Formula, Space group, Theory, Result
Tl3IBr2, Immm, LDA, conventional cell volume 417.0 Å³; number of atoms in the cell 12
PtNi2In, I-4m2, SevenNet-l3i5 (machine-learned potential), volume of the conventional unit cell (Z = 2) 116.5 Å³
BaB2ZrO6, R-3, r2SCANh, cell volume V (hexagonal axes) 392.0 Å³; number of formula units Z 3
Nb5Ge3, I4/mcm, r2SCAN+D4, unit cell volume (32 atoms) 530.2 Å³
Mg5PbBi2, R-3m, r²SCAN, volume of the conventional unit cell (hexagonal axes) 659.0 Å³; number of atoms in the cell 24
Zr2O, P42/mnm, r²SCAN, volume of the conventional unit cell 96.18 Å³; number of atoms in the cell 6
Ru2GeSi, P21, PBEsol, cell volume 108.0 Å³; number of formula units Z 2
MoZrN2, P-6m2, LDA, unit-cell volume 42.13 Å³; number of formula units Z 1; volume per atom 10.53 Å³
RaNd2FeO5, I4/mcm, r²SCAN, unit cell volume 545.4 Å³; number of formula units Z 4
CrB2, R-3m, PBEsol, "cell volume V (hexagonal axes, 18 atoms) 138.0 Å³"
In3Ga2Al4As9, Imm2, r²SCAN, volume of the conventional unit cell (36 atoms) 883.1 Å³
ordered CdS0.75Se0.25, Pm, PET-OMAD-S (machine-learned potential), unit-cell volume 408.5 Å³; number of atoms in the cell 16; volume per atom 25.53 Å³
Ga4PbSi, R3m, PBEsol, cell volume V (hexagonal axes) 373.9 Å³; number of formula units Z 3
strontium digallide, P63/mmc, HSE06, unit cell volume 146.0 Å³; number of formula units Z 2
gallium monosulfide, P63/mmc, r2SCAN+D3(BJ), unit cell volume 70.66 Å³; number of atoms in the cell 4
germanous oxide, P4/nmm, r2SCAN+rVV10, volume of the unit cell (4 atoms) 54.56 Å³; volume per atom 13.64 Å³